DFT results

At the DFT (r2SCAN) level, CsCu₄P₂ in #166 shows an E_surf for the lowest-energy termination of the most easily formed face of 0.41 J/m2.